Calculated properties

MgRa2 (#139) by PBEsol with the coupling to phonons => γ 9.08 mJ/(mol K²)
RuCaB (#129) by PBEsol with the coupling to phonons => γ 5.70 mJ/(mol K²)
Ti4CaN5 (#166) by PBEsol with the coupling to phonons => γ 12.81 mJ/(mol K²)
Hf2TcH (I-4m2) by PBEsol with the coupling to phonons => γ 10.27 mJ/(mol K²)
Zr3Zn (Pm-3m) by PBEsol with the coupling to phonons => γ 9.74 mJ/(mol K²)
YBaTe2 (#194) by PBEsol with the coupling to phonons => γ 5.88 mJ/(mol K²)
PtCaP (#187) by PBEsol with the coupling to phonons => γ 4.72 mJ/(mol K²)
Al2OsLi (#225) by PBEsol with the coupling to phonons => γ 4.77 mJ/(mol K²)
YCaH4 (#123) by PBEsol with the coupling to phonons => γ 4.31 mJ/(mol K²)
CaYMg2 (Fm-3m) by PBEsol with the coupling to phonons => γ 12.94 mJ/(mol K²)
Pb3CdHg (#107) by PBEsol with the coupling to phonons => γ 10.54 mJ/(mol K²)
AlB2-type Ga2Ba by PBEsol with the coupling to phonons => γ 9.77 mJ/(mol K²)